DFT results

Within SevenNet-l3i5 (machine-learned potential), PrPd2In in Fm-3m is found to have an enthalpy of formation of -0.72 eV per atom. quadruple perovskite LaCu3Ru4O12 was studied in r2SCAN meta-GGA, where its magnetic moment per atom equals 0.20 μB/atom. Within r2SCAN meta-GGA, ordered Ga0.2In0.6Al0.2N in R3m, No. 160 (keeping the ScIn3AlN5 lattice) is found to have an average nearest-neighbour interatomic distance of 2.047 Å and an average distance from the Ga site to its 4 nearest neighbors of 2.042 Å. Within r2SCAN+rVV10, RbSrLaBr6 in P-31c is found to have a Bader volume averaged over Rb sites of 29.8 Å³, a Bader volume averaged over Sr sites of 19.6 Å³, a Bader volume averaged over La sites of 21.8 Å³ and a Bader volume averaged over Br sites of 46.2 Å³. Within r2SCAN meta-GGA, NaBa6 in P-1, No. 2 is found to have a magnetic moment per atom of 0.10 μB/atom. ordered PbSnS1.5Se0.5 in R-3m, No. 166 was studied in r2SCAN+rVV10, where its V/N equals 25.8 A^3/atom. Within r2SCAN meta-GGA, Ba3ScB9O18 in P63/m (remark: has imaginary modes) is found to have a high-frequency dielectric constant ε_∞ of 2.92, an optical index n of 1.71, a n_max − n_min of 0.111, an optical reflectivity at photon energies below E_g of 0.068, a clamped-ion polarisability of 34.0 Å³ per formula unit and a highest LO frequency of the IR-active modes of 1529 cm-1. WFe22B6 in F-43m, No. 216 was studied in r2SCAN meta-GGA, where its V/N equals 10.4 A^3/atom.